Computed values

Compound & Symmetry & Functional & Result \\
\hline
Ag (metallic silver) & Fm$\bar{3}$m & r2SCAN+D3(BJ)-ATM & unit cell volume 68.33 Å³; number of atoms in the cell 4; volume per atom 17.08 Å³ \\
Bi$_3$SbS$_4$Br$_4$ & Pm & PBE+D3(BJ) & volume of the conventional unit cell (Z = 1) 319.6 Å³ \\
Ba$_4$AsSe$_2$F & P2/m & DFT (PBEsol) & unit cell volume (Z = 1) 264.5 Å³ \\
MnS$_2$ (manganese disulphide) & Pa$\bar{3}$ & MACE-MPA-0 (machine-learned potential) & unit cell volume 164.2 Å³; number of atoms in the cell 12; volume per atom 13.68 Å³ \\
Tl$_2$PdF$_6$ & P$\bar{3}$m1 & r2SCAN meta-GGA & volume of the unit cell 143.2 Å³; number of atoms in the cell 9 \\
InSnI$_3$ & C2/m & DFT-LDA & unit cell volume (Z = 4) 733.8 Å³; volume per atom 36.69 Å³ \\
Ca$_2$AsPS$_6$ & R3 & HSE06+D3(BJ) & cell volume V (hexagonal axes) 691.4 Å³; number of atoms in the cell 30 \\
FeRh$_2$O$_4$(OH) & Imm2 & r2SCAN+rVV10 & unit-cell volume 359.6 Å³; number of atoms in the cell 36 \\
Ti$_2$TcH$_2$ & I4/mmm & r2SCAN meta-GGA & unit-cell volume 102.3 Å³; number of formula units Z 2 \\
BeGeN$_2$ & Pna2$_1$ & r2SCAN meta-GGA & unit cell volume 147.0 Å³; number of formula units Z 4 \\
SiGeO$_4$ & Cmmm & DFT (PBE) & cell volume V 107.1 Å³; number of formula units Z 2 \\
InAl4As4Sb & Cm & r2SCAN meta-GGA & unit cell volume 504.3 Å³; number of formula units Z 2 \\
Al$_2$SSe & P$\bar{6}$m2 & DFT-LDA & unit-cell volume 179.1 Å³; number of formula units Z 2; volume per atom 22.39 Å³ \\
Ba2ZnWS6 & Fm-3m & r2SCAN meta-GGA & volume of the conventional unit cell 910.8 Å³; number of formula units Z 4 \\
CuHfN$_2$ & I4$_1$/amd & DFT (PBEsol) & conventional cell volume 180.2 Å³; number of formula units Z 4 \\
Al$_2$GaN$_3$ & P$\bar{3}$m1 & PET-OMat-S+D3(BJ) (machine-learned potential) & conventional cell volume 51.83 Å³; number of formula units Z 1 \\
Ba$_3$H$_4$Cl & R3 & r2SCAN+rVV10 & unit cell volume (hexagonal axes) 1101 Å³; number of atoms in the cell 48 \\
Ga$_2$MoO$_6$ & P2/c & r2SCAN meta-GGA & volume of the conventional unit cell 815.8 Å³; number of formula units Z 8 \\
HfTiSi & P4/nmm & HSE06 hybrid DFT & volume of the unit cell 102.9 Å³; number of formula units Z 2 \\
diamond cubic elemental silicon & Fd$\bar{3}$m & Tersoff (force field) & unit cell volume 160.3 Å³; number of atoms in the cell 8 \\
Ca$_2$CuWO$_6$ & C2/m & SevenNet-l3i5 (machine-learned potential) & conventional cell volume 251.9 Å³; number of formula units Z 2 \\
SrNi9P5 & P63/mmc & r2SCAN meta-GGA & unit cell volume (30 atoms) 386.1 Å³; volume per atom 12.87 Å³ \\
Ba$_4$CaBi$_2$O$_2$ & P4/mmm & MACE-MPA-0 (machine-learned potential) & unit cell volume (Z = 1) 304.8 Å³ \\
ZrMg$_5$ & P2/m & r2SCAN meta-GGA & unit cell volume (6 atoms) 133.2 Å³; volume per atom 22.20 Å³ \\